TiRu2RhAl2 in P4mm by GGA-PBEsol -> conventional cell volume (6 atoms) 81.21 Å³
sodium disilicate in I-4 by r2SCAN meta-GGA -> cell volume 1127 Å³, number of formula units Z 8, volume per atom 15.65 Å³
cesium lithium arsenide (CsLi2As) in R-3m by r²SCANh -> unit-cell volume (hexagonal axes, Z = 3) 329.0 Å³
W-Nb compound WNb in Pm-3m by DFT-LDA -> conventional cell volume 32.40 Å³, number of atoms in the cell 2
strontium iron oxide (Sr3Fe2O5) in Immm by HSE06 hybrid DFT -> unit cell volume (20 atoms) 290.0 Å³
Cu2Ge3O8 in C2/m by r²SCAN+U -> volume of the conventional unit cell (Z = 2) 267.8 Å³
BaZnIn in Pnma by r2SCAN meta-GGA -> volume of the unit cell 347.9 Å³, number of formula units Z 4
In2SeS in P-6m2 by PBE+D3(BJ) -> cell volume 219.5 Å³, number of formula units Z 2
TaCu2LiSeS3 in Imm2 by MACE-MPA-0 (machine-learned potential) -> volume of the unit cell 778.8 Å³, number of formula units Z 4, volume per atom 24.34 Å³
Cr-Fe-Ir compound CrFeIr6 in Pmma by r2SCAN meta-GGA (remark: not the ground state) -> unit-cell volume (Z = 2) 221.5 Å³
Ti-Ta compound Ti5Ta in P2/m by HSE06 hybrid DFT -> unit-cell volume (Z = 1) 104.9 Å³
Li3SbNi2O6 in C2/c by GGA-PBE -> conventional cell volume 473.2 Å³, number of formula units Z 4
Sr-Al-Bi compound Sr14Al8Bi3 in R-3 by r2SCAN meta-GGA -> unit cell volume (hexagonal axes) 5234 Å³, number of formula units Z 6
In2Ge in P-1 by r2SCAN meta-GGA -> cell volume V (48 atoms) 1238 Å³
magnesium hafnium hydride (MgHfH4) in R-3m by GGA-PBEsol -> conventional cell volume (hexagonal axes) 153.5 Å³, number of formula units Z 3
titanium arsenide in Fm-3m by r2SCAN meta-GGA -> unit cell volume (Z = 4) 139.0 Å³, volume per atom 17.38 Å³
SrNa2P4O12 in P4/nbm by r2SCAN meta-GGA -> unit cell volume (Z = 2) 484.1 Å³, volume per atom 12.74 Å³
Ag6GeSO8 in I4_1/amd by GGA-PBEsol -> cell volume V 864.1 Å³, number of atoms in the cell 64
aluminum tin selenide (Al4SnSe7) in Pmn2_1 by r²SCAN+rVV10 -> unit cell volume 638.6 Å³, number of atoms in the cell 24
Co-Cu-Al compound CoCuAl2 in P4/mmm by GGA-PBE -> unit-cell volume (Z = 1) 49.99 Å³
Rh2LaSi2N in I4/mmm by HISS -> volume of the conventional unit cell 186.2 Å³, number of atoms in the cell 12, volume per atom 15.51 Å³
KNaLaCl5 in C2/c by r²SCAN+rVV10 -> unit cell volume (Z = 4) 1023 Å³
plutonium antimonide (PuSb3) in C2/m by r2SCAN meta-GGA -> volume of the conventional unit cell 435.4 Å³, number of atoms in the cell 16
AlGaNP in P3m1 by GGA-PBE -> cell volume V 61.82 Å³, number of atoms in the cell 4